Calculated properties

[r2SCAN+rVV10] Cs3Na2SnP3 [Cmce]: bulk modulus = 23.1 GPa
[DFT-r2SCAN] copper tantalum oxide (CuTaO3) [Pnma]: bulk modulus = 192 GPa